Calculated properties

[PBEsol] InSc₂N (P6₃/mmc): ΔH_f = -1.29 eV per atom
[r²SCAN+U] Mg3Fe4V6O24 (P-1): ΔH_f = -2.32 eV per atom
[MACE-MPA-0 (machine-learned potential)] YGdO₄ (Cm): ΔH_f = -3.09 eV per atom
[HSE06] Hf₃ON (R3m) (remark: doubtful: it includes the strain energy of another functional's geometry): ΔH_f = -1.70 eV per atom
[MACE-MPA-0 (machine-learned potential)] CdZnSi2O6 (P3m1): ΔH_f = -1.74 eV per atom
[r²SCAN+rVV10] AlPSe₄ (P222): ΔH_f = -0.44 eV per atom
[r2SCAN] LaZrZn6 (P-6m2): ΔH_f = -0.24 eV per atom
[r2SCAN] Ir₂PtNa₂S₆ (C2/m): ΔH_f = -0.76 eV per atom